| compound | space group | functional | band-gap energy of the bands employed, from HSE06 with spin-orbit coupling (SOC) [eV] |
|---|---|---|---|
| BeP2 | C2/c | r²SCAN's bands fitted to HSE06's (with spin-orbit coupling) | 1.52 |